Simulation summary

Formula  Space group  Theory  Remark  Result
tetragonal LaOF  -  PBE+D3  -  unit cell volume (Z = 2) 97.49 Å³
Sb4Se3Te3  C2/m  PBE+D3(BJ)  -  unit cell volume (20 atoms) 576.9 Å³; volume per atom 28.84 Å³
MgGa2SeS2Te  P1  PET-OMat-S (machine-learned potential)  -  volume of the unit cell 184.0 Å³; number of formula units Z 1; volume per atom 26.29 Å³
Mg3AsN  Imma  r2SCANh  -  unit cell volume 296.0 Å³; number of formula units Z 4
Hf6CrOsRu4  Immm  DFT-HSE06  doubtful  cell volume (24 atoms) 408.0 Å³
lead tin titanium oxide Pb2SnTiO6  Amm2  DFT-PBEsol  -  volume of the unit cell (Z = 2) 262.1 Å³; volume per atom 13.10 Å³
tantalum titanium molybdenum silicide TaTiMo2Si4  Pm  PET-MAD-S 1.6 (machine-learned potential)  -  volume of the unit cell (Z = 1) 115.7 Å³
TaTi3SiC2  Cmcm  vdW-DF3-opt2  -  unit-cell volume (28 atoms) 357.4 Å³